Crystal & Symmetry & Functional & Remark & Magnetic moment [μB/formula unit] \\
\hline
SnN2H2 & I-42d & r²SCAN+rVV10 & - & 0.00 \\
Ba$_2$FeTaO$_6$ (barium iron tantalate) & Fm-3m, No. 225 & AK13 & not the ground state & 5.0 \\
intermetallic UNiSn$_5$ & P4/mmm, No. 123 & r2SCAN & another spin order may be lower & 2.62 \\
Sc4FeGa12 & Im-3m & r2SCAN & - & 1.67 \\
Li$_3$Fe$_3$NbO$_8$ (lithium iron niobium oxide) & R-3m, No. 166 & r2SCAN & another spin order may be lower & 14.00 \\
MnNiP (manganese nickel phosphide) & P4/nmm, No. 129 & PBEsol & other calculations of this phase find no net moment & 2.02 \\
SnMoN (tin molybdenum nitride) & P-3, No. 147 & r²SCAN+rVV10 & - & 0.00 \\
Sr$_2$MnTcO$_6$ (strontium manganese technetium oxide) & I4/m, No. 87 & r2SCAN & - & 0.07 \\
Ba2CrTeO6 & Fm-3m & r2SCAN & another spin order may be lower & 3.77 \\
Ga$_2$VO$_4$ (gallium vanadium oxide) & P4$_1$22, No. 91 & r²SCAN+U & - & 0.00 \\
SrLaF5 & P4/mmm & r²SCAN+rVV10 & - & 0.00 \\
TlAsSe2 & R-3m & r²SCAN+rVV10 & - & 0.00 \\
ScTi$_3$O$_6$ (scandium titanium oxide) & C2/m, No. 12 & r²SCAN+U & - & 1.0 \\
Ge$_2$N$_2$Te & Cmc2$_1$, No. 36 & r2SCAN & - & 0.00 \\
MoI$_2$ (molybdenum diiodide) & Cmce, No. 64 & PBE & it relaxed far from the starting structure & 0.00 \\
CeB$_6$ (cerium hexaboride) & Pm-3m, No. 221 & WC & other calculations of this phase find no net moment & 0.60 \\